Simulation summary

| Formula | Space group | Functional | Lowest optical phonon at the zone centre (negative if imaginary) [cm⁻¹] |
|---|---|---|---|
| Sr$_2$CuCoSi$_2$ | P$\bar{4}$m2 | SevenNet-0 (machine-learned potential) | 21.14 |